{"formula": "rhombohedral Ag2CuMnCl6", "sg": "#146", "xc": "r2SCAN+U+rVV10", "magnetization M [μB/atom]": 0.40}
{"formula": "Ba6Cu11F34", "sg": "P-1", "xc": "r2SCAN+U", "maximum sphere-projected spin moment [μ_B]": 0.80}